{"compound": "A15 Nb3Pb", "space_group": "Pm-3n", "method": "DFT (r2SCAN)", "maximum on-site magnetic moment [μ_B]": 0.06, "volume magnetization μ0M [T]": 0.05, "magnitude of the spin polarization at the Fermi level [%]": 16}
{"compound": "Sn12Co4La", "space_group": "Im-3, no. 204", "method": "DFT (r2SCAN)", "theoretical E_gap [eV]": 0.00}
{"compound": "RhRuMnHf", "space_group": "F-43m, no. 216", "method": "DFT (PBEsol)", "magnetic moment [μB per atom]": 1.04}
{"compound": "Gd2Ce5O13", "space_group": "R3m, no. 160", "method": "DFT (r2SCAN)", "volume [Å3/atom]": 14.1}
{"compound": "amorphous Si–Ge–O (26 at.% Si, 7.3 at.% Ge and 66.7 at.% O)", "method": "r²SCAN+rVV10", "remark": "a learned potential made the glass", "volumetric mass density [g/cc]": 2.555, "modulus of elasticity [GPa]": 62.441, "average number of nearest neighbors per cation": 4.005, "bond length (mean) [Å]": 1.648, "energy of formation from the elements [eV per atom]": -2.694}
{"compound": "Ag2La6CN", "space_group": "P2_1/c, no. 14", "method": "DFT (r2SCAN)", "Fermi-level density of states [per eV per atom]": 0.84}
{"compound": "SnZnCu6", "space_group": "P-6m2, no. 187", "method": "DFT (r2SCAN)", "E_form [eV per atom]": 0.00}
{"compound": "Zn2HfGeO6", "space_group": "P42/mcm", "method": "DFT (r2SCAN)", "E_form [eV per atom]": -2.08}
{"compound": "ZnNi2Mg2", "space_group": "P4/mbm, no. 127", "method": "DFT (r2SCAN)", "Ni–Ni nearest-neighbor distance [Å]": 2.30, "first-neighbor distance r(Ni–Zn) [Å]": 2.37, "first-neighbor distance r(Mg–Ni) [Å]": 2.62}
{"compound": "GaPd2Ba", "space_group": "P6_3/mmc, no. 194", "method": "DFT (r2SCAN)", "E_form [eV per atom]": -0.71}
{"compound": "La2Pt3AlGe4", "space_group": "P-4m2", "method": "DFT (r2SCAN)", "interband part of Im ε(ω) at a photon energy of 3 eV": 15, "interband part of Im ε(ω) at a photon energy of 5 eV": 8.3}
{"compound": "InPtNiSc", "space_group": "F-43m, no. 216", "method": "DFT (r2SCAN)", "shear modulus μ [GPa]": 45.4, "modulus of elasticity [GPa]": 123, "Poisson's coefficient ν": 0.36, "ρ_calc [g/cc]": 10.5, "incompressibility K [GPa]": 145, "elastic anisotropy index Aᵁ": 2.3}
{"compound": "LiZn(CO3)(OH)", "space_group": "Pmn21", "system": "O vacancy, site 2a at 0 0.53 0.94", "method": "hybrid DFT (HSE06)", "remark": "further charges may be stable", "transition level (+2/0) above Ev [eV]": 1.94, "transition level (+2/0) below Ec [eV]": 3.98}
{"compound": "Pt2Fe", "space_group": "I4/mmm, no. 139", "method": "DFT (r2SCAN)", "elastic modulus c11 [GPa]": 393, "elastic modulus c12 [GPa]": 128, "elastic modulus c13 [GPa]": 186, "elastic modulus c33 [GPa]": 322, "elastic modulus c44 [GPa]": 97.9, "elastic modulus c66 [GPa]": 50.3}
{"compound": "Fd-3m Si(110) on I-42d ZnSnP2(110)", "method": "r²SCAN+rVV10 with dielectric-dependent hybrid r²SCAN band edges", "remark": "not checked against measurements", "valence band lineup (Si measured from ZnSnP2) [eV]": 0.07, "conduction band lineup (Si measured from ZnSnP2) [eV]": -0.60}
{"compound": "In3Ga2Bi2", "space_group": "C2/m", "method": "r²SCAN+rVV10", "Fermi-level density of states [per eV per atom]": 0.41}